Calculated properties

C14H14Cu2I2N4 [C2/c]; r2SCAN+rVV10; copper electric field gradient (Vzz) 4.22 ×10²¹ V/m²; ηQ(Cu) 0.70; absolute value of the nuclear quadrupole coupling constant of copper 22.5 MHz; highest zero-field quadrupole resonance frequency of the Cu nuclei 12.1 MHz; iodine electric field gradient (Vzz) 35.7 ×10²¹ V/m²; ηQ(I) 0.41
FeGe₂O₄ [Imma, no. 74]; r2SCAN+U; iron electric field gradient (Vzz) 16.0 ×10²¹ V/m²; ηQ(Fe) 0.10
C₁₀H₁₂CuN₄O₄ [P2₁/c, no. 14]; r2SCAN+rVV10; copper electric field gradient (Vzz) 4.42 ×10²¹ V/m²; ηQ(Cu) 0.95; absolute value of the nuclear quadrupole coupling constant of copper 23.5 MHz; highest zero-field quadrupole resonance frequency of the Cu nuclei 13.4 MHz
Ca₃Mg₂Zn₉ [Immm, no. 71]; r2SCAN meta-GGA; magnesium electric field gradient (Vzz) 0.74 ×10²¹ V/m²; ηQ(Mg) 0.74; absolute value of the nuclear quadrupole coupling constant of magnesium 3.57 MHz; highest zero-field quadrupole resonance frequency of the Mg nuclei 0.986 MHz
Ir₂NbSi [Cmcm, no. 63]; r2SCAN meta-GGA; niobium electric field gradient (Vzz) 1.93 ×10²¹ V/m²; ηQ(Nb) 0.88; absolute value of the nuclear quadrupole coupling constant of niobium 14.9 MHz; highest zero-field quadrupole resonance frequency of the Nb nuclei 2.32 MHz; silicon electric field gradient (Vzz) -0.49 ×10²¹ V/m²
Sc5In [Cm]; r2SCAN meta-GGA; indium electric field gradient (Vzz) 13.0 ×10²¹ V/m²; ηQ(In) 0.03; absolute value of the nuclear quadrupole coupling constant of indium 243 MHz; highest zero-field quadrupole resonance frequency of the In nuclei 40.5 MHz
ZrI₅ [P1̄, no. 2]; r2SCAN+rVV10; zirconium electric field gradient (Vzz) -6.95 ×10²¹ V/m²; ηQ(Zr) 0.97; absolute value of the nuclear quadrupole coupling constant of zirconium 29.6 MHz; highest zero-field quadrupole resonance frequency of the Zr nuclei 7.85 MHz
6R-PbI2 [R-3m]; r2SCAN+rVV10; lead electric field gradient (Vzz) 1.33 ×10²¹ V/m²; ηQ(Pb) 0.00; iodine electric field gradient (Vzz) 1.35 ×10²¹ V/m²; ηQ(I) 0.00; absolute value of the nuclear quadrupole coupling constant of iodine 22.4 MHz; highest zero-field quadrupole resonance frequency of the I nuclei 6.72 MHz
Fr₂LaInCl₆ [Fm3̄m, no. 225]; r2SCAN+rVV10; francium electric field gradient (Vzz) 0.00 ×10²¹ V/m²; lanthanum electric field gradient (Vzz) 0.00 ×10²¹ V/m²; indium electric field gradient (Vzz) 0.00 ×10²¹ V/m²; chlorine electric field gradient (Vzz) 1.96 ×10²¹ V/m²; ηQ(Cl) 0.00; absolute value of the nuclear quadrupole coupling constant of chlorine 3.88 MHz
Pd₂Au₆Al [C2/m, no. 12]; r2SCAN meta-GGA; palladium electric field gradient (Vzz) 5.84 ×10²¹ V/m²; ηQ(Pd) 0.30; absolute value of the nuclear quadrupole coupling constant of palladium 93.2 MHz; highest zero-field quadrupole resonance frequency of the Pd nuclei 27.5 MHz; aluminum electric field gradient (Vzz) 2.23 ×10²¹ V/m²; ηQ(Al) 0.76
BaHfPt [P4/nmm, no. 129]; r2SCAN meta-GGA; barium electric field gradient (Vzz) -6.20 ×10²¹ V/m²; ηQ(Ba) 0.00; absolute value of the nuclear quadrupole coupling constant of barium 35.4 MHz; highest zero-field quadrupole resonance frequency of the Ba nuclei 17.7 MHz; ηQ(Hf) 0.00
Tl₂SiSe₃ [P1̄, no. 2]; r2SCAN+rVV10; silicon electric field gradient (Vzz) -2.27 ×10²¹ V/m²; ηQ(Si) 0.78
La₅Co₂Al₂ [Pbam, no. 55]; r2SCAN meta-GGA; cobalt electric field gradient (Vzz) 11.9 ×10²¹ V/m²; ηQ(Co) 0.60; absolute value of the nuclear quadrupole coupling constant of cobalt 121 MHz; highest zero-field quadrupole resonance frequency of the Co nuclei 24.9 MHz; aluminum electric field gradient (Vzz) 1.43 ×10²¹ V/m²; ηQ(Al) 0.96
Ca₂Au₄Zn₃Sn [P4̄m2, no. 115]; r2SCAN meta-GGA; calcium electric field gradient (Vzz) 1.15 ×10²¹ V/m²; ηQ(Ca) 0.46; absolute value of the nuclear quadrupole coupling constant of calcium 1.13 MHz; highest zero-field quadrupole resonance frequency of the Ca nuclei 0.237 MHz; tin electric field gradient (Vzz) -7.14 ×10²¹ V/m²; ηQ(Sn) 0.00
Ca2Rh5AgB2 [P4/mbm]; r2SCAN meta-GGA; boron electric field gradient (Vzz) 0.45 ×10²¹ V/m²; ηQ(B) 0.06; absolute value of the nuclear quadrupole coupling constant of boron 0.444 MHz; highest zero-field quadrupole resonance frequency of the B nuclei 0.222 MHz
BaMg₂Ag₂Ga₂ [R3̄m, no. 166]; r2SCAN meta-GGA; barium electric field gradient (Vzz) -2.23 ×10²¹ V/m²; ηQ(Ba) 0.00; absolute value of the nuclear quadrupole coupling constant of barium 12.7 MHz; highest zero-field quadrupole resonance frequency of the Ba nuclei 6.36 MHz; magnesium electric field gradient (Vzz) 0.43 ×10²¹ V/m²; ηQ(Mg) 0.00
C₁₂H₁₇KO [P2₁, no. 4]; r2SCAN+rVV10; potassium electric field gradient (Vzz) 3.67 ×10²¹ V/m²; ηQ(K) 0.43; absolute value of the nuclear quadrupole coupling constant of potassium 5.35 MHz; highest zero-field quadrupole resonance frequency of the K nuclei 2.75 MHz; oxygen electric field gradient (Vzz) 12.9 ×10²¹ V/m²; ηQ(O) 0.89
RbBeRhSe₃ [Cmcm, no. 63]; r2SCAN meta-GGA; rubidium electric field gradient (Vzz) 4.12 ×10²¹ V/m²; ηQ(Rb) 0.75; absolute value of the nuclear quadrupole coupling constant of rubidium 13.3 MHz; highest zero-field quadrupole resonance frequency of the Rb nuclei 7.25 MHz; beryllium electric field gradient (Vzz) -0.23 ×10²¹ V/m²; ηQ(Be) 0.84
EuGe₃I₈ [P3m1, no. 156]; r2SCAN+rVV10; europium electric field gradient (Vzz) -4.05 ×10²¹ V/m²; ηQ(Eu) 0.00; absolute value of the nuclear quadrupole coupling constant of europium 88.4 MHz; highest zero-field quadrupole resonance frequency of the Eu nuclei 26.5 MHz
SrHgAs₂O₇ [P1̄, no. 2]; r2SCAN meta-GGA; strontium electric field gradient (Vzz) 6.90 ×10²¹ V/m²; ηQ(Sr) 0.90; absolute value of the nuclear quadrupole coupling constant of strontium 50.9 MHz; highest zero-field quadrupole resonance frequency of the Sr nuclei 7.89 MHz
MgWRh₂ [P4/mmm, no. 123]; r2SCAN meta-GGA; magnesium electric field gradient (Vzz) 0.11 ×10²¹ V/m²; ηQ(Mg) 0.00; absolute value of the nuclear quadrupole coupling constant of magnesium 0.551 MHz; highest zero-field quadrupole resonance frequency of the Mg nuclei 0.165 MHz; tungsten electric field gradient (Vzz) 2.27 ×10²¹ V/m²; ηQ(W) 0.00
Rb₂AcUTe₄ [P2/m, no. 10]; r2SCAN+rVV10; actinium electric field gradient (Vzz) 5.60 ×10²¹ V/m²; ηQ(Ac) 0.45
ScTi₂Fe₉ [R3̄m, no. 166]; r2SCAN meta-GGA; scandium electric field gradient (Vzz) 2.90 ×10²¹ V/m²; ηQ(Sc) 0.00; absolute value of the nuclear quadrupole coupling constant of scandium 15.4 MHz; highest zero-field quadrupole resonance frequency of the Sc nuclei 3.30 MHz; titanium electric field gradient (Vzz) 0.39 ×10²¹ V/m²; ηQ(Ti) 0.00
L12 VRh₃; r2SCAN meta-GGA; vanadium electric field gradient (Vzz) 0.00 ×10²¹ V/m²; rhodium electric field gradient (Vzz) -2.55 ×10²¹ V/m²; ηQ(Rh) 0.00